Computed values

orthorhombic vanadium telluride VTe3 (space group Cmcm)
functional: r2SCAN+rVV10
net moment: 0.00 μB/formula unit

Zr5CrSb2 (space group I4/mcm)
functional: DFT (r2SCAN)
magnetic moment: 0.00 μB per formula unit

tetragonal beryllium gallium tin phosphide BeGa2SnP4 (space group I-4)
functional: r2SCAN+rVV10
magnetic moment: 0.00 μB per formula unit

tetragonal CoTiAs2O6 (space group I-42d)
functional: hybrid DFT (HSE06)
magnetic moment: 0.00 μB/formula unit

tetragonal NbCo2Ni intermetallic (space group P4/mmm)
functional: DFT (r2SCAN)
net moment per formula unit: 0.9 μB

Ni3Fe2GeO8 (space group R3m)
functional: DFT (r2SCAN)
total magnetic moment per formula unit: 6.00 μB

orthorhombic thallium cobalt oxide Tl2Co4O7 (space group Imm2)
functional: r2SCAN+U
net magnetic moment: 2.00 μB per formula unit

Sm2CuAl (space group P4/mmm)
functional: DFT (r2SCAN)
remark: another spin order may be lower
magnetic moment: 11.70 μB/formula unit